DFT results

r2SCAN meta-GGA run on Nb9Ni4Si (space group I4/mcm) finished: width of hyperbolic range = 0.00 eV, mean interband ε2 from 800 to 2500 nm = 75
r2SCAN meta-GGA run on Pd2AuSn2 (space group P-3m1) finished: width of hyperbolic range = 0.00 eV, mean interband ε2 from 800 to 2500 nm = 41
r2SCAN meta-GGA run on Y5NiAg4 (space group P4/mmm) finished: width of hyperbolic range = 0.00 eV, mean interband ε2 from 800 to 2500 nm = 25
r2SCAN meta-GGA run on Y2In3Ge (space group Pmm2) finished: width of hyperbolic range = 0.00 eV, mean interband ε2 from 800 to 2500 nm = 37
r2SCAN meta-GGA run on Ca2Au3Al4Sn (space group P-4m2) finished: width of hyperbolic range = 0.00 eV, mean interband ε2 from 800 to 2500 nm = 33
r2SCAN meta-GGA run on LaY2Ir2PtZn3 (space group Amm2) finished: width of hyperbolic range = 0.00 eV, mean interband ε2 from 800 to 2500 nm = 47
r2SCAN meta-GGA run on CaYCu10 (space group Pmmm) finished: width of hyperbolic range = 0.00 eV, mean interband ε2 from 800 to 2500 nm = 33
r2SCAN meta-GGA run on SrNi2In (space group R3m) finished: width of hyperbolic range = 0.00 eV, mean interband ε2 from 800 to 2500 nm = 38
r2SCAN meta-GGA run on YMgPt2Zn2 (space group P-3m1) finished: width of hyperbolic range = 0.00 eV, mean interband ε2 from 800 to 2500 nm = 35
r2SCAN meta-GGA run on Li2ZnSi (space group P63/mmc) finished: width of hyperbolic range = 0.22 eV, mean interband ε2 from 800 to 2500 nm = 1.3
r2SCAN meta-GGA run on Mg7Ag2In (space group P3m1) finished: width of hyperbolic range = 0.00 eV, mean interband ε2 from 800 to 2500 nm = 31
r2SCAN meta-GGA run on MgWNi6 (space group P4/mmm) finished: width of hyperbolic range = 0.00 eV, mean interband ε2 from 800 to 2500 nm = 50